{"formula": "hexagonal W5N6", "sg": "P6_3/mcm, #193", "case": "neutral nitrogen-site vacancy (V_N), N-rich", "xc": "r²SCAN", "formation energy of the unrelaxed defect [eV]": 3.25, "change in total magnetic moment [Bohr magnetons]": 0.0}
{"formula": "pyrite-type magnesium ditelluride", "case": "positive charge carriers (holes)", "xc": "HSE06 with spin–orbit coupling", "thermopower at 300 K for a doping level of 1e+18 cm⁻³ [μV K⁻¹]": 602, "thermopower at 300 K for a doping level of 1e+19 cm⁻³ [μV K⁻¹]": 404, "thermopower at 300 K for a doping level of 1e+20 cm⁻³ [μV K⁻¹]": 210, "thermopower at 300 K for a doping level of 1e+21 cm⁻³ [μV K⁻¹]": 52}